First-principles data

crystal & space group & functional & low-frequency dielectric constant \\
\hline
monoclinic C$_{4}$K$_{2}$N$_{4}$Pt & No. 14 & HSE06 & 5 \\